Simulation summary

SiIF5 (Cm) by r2SCAN+D4 => cell volume (14 atoms) 267.1 Å³, volume per atom 19.08 Å³
Cd₃Hg₅S₆Se₂ (P3m1, trigonal) by r2SCAN => unit cell volume 426.3 Å³, number of formula units Z 1
FeAlO2(OH)2 (Fdd2) by r2SCAN+U => cell volume V 489.0 Å³, number of atoms in the cell 64
RbKTiCl₆ (I4̄, tetragonal) by PET-OMAD-S+D3(BJ) (machine-learned potential) => conventional cell volume (18 atoms) 436.9 Å³
AsTeS₃ (P2₁/c, monoclinic) by r2SCAN+rVV10 => unit-cell volume 529.6 Å³, number of formula units Z 4, volume per atom 26.48 Å³
tetragonal tungsten silicide (I4/mmm, tetragonal) by PBE => unit cell volume 81.93 Å³, number of formula units Z 2
Ga2(NH2)F5 (C2) by r2SCAN+rVV10 => unit-cell volume (20 atoms) 192.0 Å³
LaPtGe2 (Cmcm) by r2SCAN => unit-cell volume (16 atoms) 338.6 Å³
SrRh2Sn2 (I4/mmm) by r2SCAN+SOC => cell volume V 226.7 Å³, number of atoms in the cell 10
Cd₂SeTe (P3m1, trigonal) by PBEsol => volume of the unit cell (4 atoms) 125.4 Å³, volume per atom 31.34 Å³
rock-salt thorium nitride by PBEsol => unit cell volume (8 atoms) 134.8 Å³
Al₃GaSe₆ (Cm, monoclinic) by PBEsol => cell volume 545.9 Å³, number of formula units Z 2
Ba₃Mg₂As₄ (C2/m, monoclinic) by PET-OMat-S (machine-learned potential) => cell volume 546.3 Å³, number of atoms in the cell 18
Ni5Zn2Sn (I4/mmm) by r2SCAN => volume of the unit cell 193.0 Å³, number of atoms in the cell 16, volume per atom 12.06 Å³
LiCuZnTe₂ (R3m, rhombohedral) by r2SCAN => unit cell volume (hexagonal axes) 349.5 Å³, number of formula units Z 3
In₂GaAl₃P₆ (Cm, monoclinic) by PBE => unit cell volume 541.1 Å³, number of formula units Z 2, volume per atom 22.54 Å³